Formula, Symmetry, Functional, States at the Fermi level [per eV per atom]
TiV4W3, P4/mmm, r²SCAN, 1.00
Y3MgNi2, No. 123, r²SCAN, 0.76
NbRh, No. 10, r²SCAN, 0.97
Sc3CSb, No. 221, r²SCAN, 0.59
Mg6AgZn5, No. 65, r²SCAN, 0.28
Er2Ni2In, No. 127, r²SCAN, 0.56
ScHfFeRu, No. 99, r²SCAN, 0.79
Ta3V2Mo, No. 65, r²SCAN, 0.84
Fe3Rh4, No. 139, r²SCAN, 0.52
Y4InAsTe2, P2/m, r2SCAN+rVV10, 0.24
Cu6Au3Zn, No. 11, r²SCAN, 0.28
Ca3MnP3, Imm2, r²SCAN, 0.26
Sc2VAuN, P4/mmm, r²SCAN, 0.42
Rh5IrZn4, No. 123, r²SCAN, 0.54
MoNi3Pt, No. 2, r²SCAN, 1.08
Ni3Zn7, C2/m, r²SCAN, 0.38